tetragonal MgV2O4 [I4_1/a, no. 88], temperature: 300 | Boltzmann equation in r2SCAN+U (remark: without scattering by spins) | average lattice thermal conductivity at 300 K from the Boltzmann transport equation with r2SCAN+U: 33.23 W/m-K | lattice thermal conductivity along the least conductive direction at 300 K (BTE, r2SCAN+U): 33.20 W/m-K | κ_L,max/κ_L,min at 300 K from the r²SCAN+U phonon BTE: 1.00